Q: What does r²SCAN give for CuLi2SbS4 (I-42m, tetragonal)?
A: The cell volume V is 330.1 Å³ and the number of formula units Z is 2.

Task: estimate the GGA-PBEsol result for Cu2SiSe2S (Cmc2_1, orthorhombic).
Answer: volume of the unit cell (Z = 4) 461.4 Å³ and volume per atom 19.23 Å³